CaCu$_2$O$_2$ in I4$_1$/amd; SevenNet-l3i5 (machine-learned potential); conventional cell volume 269.9 Å³; number of formula units Z 4; volume per atom 13.50 Å³
ordered Zn$_2$Ga$_{0.5}$Al$_{2.5}$Se$_6$ in P1; r2SCAN; conventional cell volume (22 atoms) 550.2 Å³
Cd$_3$AsCl$_3$ in Pm; r2SCAN; conventional cell volume 218.6 Å³; number of atoms in the cell 7
BiSbS$_3$ in C2/m; LDA; conventional cell volume (Z = 4) 460.3 Å³
Ag$_{16}$Hg$_8$CrSn$_7$Se$_8$S$_{24}$ in Cm; r²SCAN+rVV10; conventional cell volume 3162 Å³; number of formula units Z 2
Fe in Fm-3m; PBEsol (remark: doubtful); conventional cell volume (4 atoms) 39.39 Å³; volume per atom 9.847 Å³
tetragonal UNa3F8 in I4/mmm; r²SCAN+U; conventional cell volume (Z = 2) 315.4 Å³; volume per atom 13.14 Å³
SrCdO2 in Pnma; MACE-MPA-0 (machine-learned potential); conventional cell volume (16 atoms) 251.3 Å³; volume per atom 15.71 Å³
Cs3F2Cl in P-3m1; PET-MAD-S 1.6 (machine-learned potential); conventional cell volume (6 atoms) 188.9 Å³; volume per atom 31.49 Å³
Ba$_2$CoAl in R3m; PBEsol; conventional cell volume (hexagonal axes, 12 atoms) 402.7 Å³; volume per atom 33.56 Å³
InGaO$_3$ in R3c; PBE; conventional cell volume (hexagonal axes) 344.1 Å³; number of formula units Z 6; volume per atom 11.47 Å³
NaLiHgO2 in P4/nmm; r2SCAN; conventional cell volume 146.2 Å³; number of formula units Z 2
Heusler LiPd$_2$Ge in Fm-3m; LDA; conventional cell volume 209.1 Å³; number of formula units Z 4
Ti$_3$SnC in Pm-3m; r2SCAN; conventional cell volume (Z = 1) 75.70 Å³; volume per atom 15.14 Å³
K$_5$Cu$_4$O$_7$(O$_2$) in P1; r2SCAN; conventional cell volume (18 atoms) 313.4 Å³
Ga$_4$Al$_3$P$_3$Sb$_4$ in R3m; MACE-MPA-0 (machine-learned potential); conventional cell volume (hexagonal axes) 1080 Å³; number of atoms in the cell 42
Al$_3$InO$_4$ in Amm2; PBEsol; conventional cell volume 224.6 Å³; number of formula units Z 2
Sr$_2$Sb$_2$Te$_3$ in C2/c; rev-vdW-DF2; conventional cell volume 1024 Å³; number of atoms in the cell 28; volume per atom 36.58 Å³
AlGaS$_3$ in R3c; LDA; conventional cell volume (hexagonal axes) 516.2 Å³; number of formula units Z 6
Ag2CdSnSe3S in Cm; r²SCAN+rVV10; conventional cell volume 425.8 Å³; number of formula units Z 2
Y$_3$Ru$_3$Ge$_2$Si in P-62m; r2SCAN; conventional cell volume 162.3 Å³; number of atoms in the cell 9
Sr$_2$FeRhO$_6$ in P-6m2; r2SCAN; conventional cell volume (Z = 2) 242.8 Å³
FeNi$_2$Pt$_4$ in Immm; SevenNet-0 (machine-learned potential); conventional cell volume (14 atoms) 193.0 Å³; volume per atom 13.79 Å³
HfTaW$_2$Si$_4$ in Pmmm; r²SCAN+SOC; conventional cell volume 122.0 Å³; number of formula units Z 1; volume per atom 15.26 Å³
RhPtZnGa in Pmmm; r2SCAN; conventional cell volume (4 atoms) 55.52 Å³
Cd$_2$HgSTe$_2$ in Imm2; r2SCAN; conventional cell volume 383.0 Å³; number of formula units Z 2
Al3BN4 in P3m1; LDA; conventional cell volume 72.81 Å³; number of atoms in the cell 8
inverse Heusler Mn$_2$RuSi; SevenNet-l3i5 (machine-learned potential); conventional cell volume 194.4 Å³; number of formula units Z 4; volume per atom 12.15 Å³
ordered In$_{0.8}$Al$_{0.2}$As$_{0.6}$Sb$_{0.4}$ in Imm2; MACE-MPA-0 (machine-learned potential); conventional cell volume 615.5 Å³; number of atoms in the cell 20
Ba(O$_2$)$_2$ in Immm; r²SCAN+rVV10; conventional cell volume 163.9 Å³; number of atoms in the cell 10; volume per atom 16.39 Å³
NaBi(IO$_3$)$_4$ in P1; PBE; conventional cell volume (18 atoms) 311.6 Å³
HfS in I4$_1$md; MACE-MPA-0+D3(BJ) (machine-learned potential); conventional cell volume (8 atoms) 134.6 Å³; volume per atom 16.82 Å³